Computed values

- V3Cr3Ge2 (#155), (10-10) surface, 9.4 Å film: HSEsol (remark: doubtful: it includes the strain energy of another functional's geometry) E_surf 3.16 J/m²
- ZnPt3O6 (Cmmm), (110) surface, ending in half a plane of ZnPt over 2 O: r²SCAN E_surf 2.13 J/m²